Simulation summary

Within HSE06, MgZn<sub>3</sub>S<sub>2</sub>Te<sub>2</sub> in R3m is found to have a calculated lowest direct bandgap of 1.459 eV and a directional harmonic mean hole mass ⟨1/m<sub>h</sub>*⟩⁻¹ of 0.315 m_e.